DFT results

Calculations on FeBPO4(OH)2 (space group P3221) with r2SCAN+U yield a principal component of the electric field gradient at the boron site of -0.60 ×10²¹ V/m², a quadrupole asymmetry parameter for boron of 0.52, a B quadrupolar coupling magnitude of 0.584 MHz, a highest nuclear quadrupole resonance frequency of boron of 0.305 MHz, a principal component of the electric field gradient at the phosphorus site of -2.75 ×10²¹ V/m² and a quadrupole asymmetry parameter for phosphorus of 0.60. With r2SCAN+U+rVV10, we obtain for Cl₁₂Cs₂Cu₃Pa (space group R3̄m) a theoretical band gap Eg of 0.00 eV. With r2SCAN+rVV10, we obtain for La4CoCl5 (space group C2/m) a distance to the convex hull of 22 meV atom⁻¹, a cohesive energy per atom of 4.81 eV per atom and a ρ of 5.11 g/cm3. With r2SCAN+rVV10 shifted to the HSE06 gap, we obtain for Br₂GdH (space group P6₃/mmc) a long-wavelength refractive index of 2.04, an optical dielectric constant of 4.15, a refractive index n (λ = 589 nm) of 2.09, a Δn(λ → ∞) of 0.067, a birefringence Δn at 589 nm of 0.077 and an Abbe value of 30. Calculations on a Ga(010)/TiSi(110) stack with r2SCAN+rVV10 yield a reversible work per unit area to separate the interface into two free surfaces of 2.17 J/m², a Wad (capped at 2γ_metal) of 2.17 J/m² and an interfacial distance of 1.27 angstrom. Calculations on GeSiSn (space group C2/m) (ε_biax = -2.4% in the (100) plane, all other strains zero) with HSE06 (remark: without LO-TO splitting) yield a top zone-centre optical mode of 478 cm⁻¹. With r2SCAN+rVV10 shifted to the HSE06 gap, we obtain for MgSb (space group Pbca) a theoretical absorption onset energy minus bandgap of 0.29 eV, a direct absorption edge (α = 10 μm⁻¹) of 2.05 eV, an α at 589 nm (direct transitions only) of 13 per μm and a maximum theoretical PV efficiency for a 0.5-micrometer-thick absorber (direct absorption only) of 23.1 %. With r²SCAN, we obtain for Cl₆K₂RbSc (space group R3̄) a unit cell dimension a of 7.852 angstrom, a unit-cell edge length c of 18.05 angstrom, a ρ of 2.178 g/cm3, a mean nearest-neighbor separation of 2.702 angstrom, a shortest Cl nearest-neighbour distance of 2.502 angstrom and a largest Cl–ligand distance in the first coordination shell of 2.502 angstrom.